Simulation summary

- Ag(111)/TaSi2(0001) interface: r2SCAN+rVV10 work of separation 2.21 J/m², work of adhesion (at most twice the metal's surface energy) 2.21 J/m², contact angle 38 degrees, spacing 2.26 Å